Calculated properties

compound & space group & method & result \\
\hline
CeSi & Pnma & revTPSS & conventional cell volume (Z = 4) 181.9 Å³ \\
NbTi & Pm-3m & WC & conventional cell volume 33.57 Å³; number of formula units Z 1; volume per atom 16.79 Å³ \\
Cu$_{2}$SSe$_{2}$Sn & Cc & r²SCAN & conventional cell volume (Z = 4) 530.4 Å³; volume per atom 22.10 Å³ \\
PbZrS2F2 & P4mm & PBE+D3(BJ) & conventional cell volume 101.3 Å³; number of formula units Z 1; volume per atom 16.88 Å³ \\
CoI2 & I-42d & r2SCAN+U+rVV10 & conventional cell volume (Z = 4) 432.1 Å³ \\
Mg4Pd2GeSi & P-6m2 & r²SCAN & conventional cell volume 139.7 Å³; number of formula units Z 1 \\
AuGeHLa & P-3m1 & r²SCAN & conventional cell volume (Z = 2) 146.2 Å³ \\
F$_{8}$HfSi & P4$_{2}$/m & r2SCAN+rVV10 & conventional cell volume 294.2 Å³; number of atoms in the cell 20 \\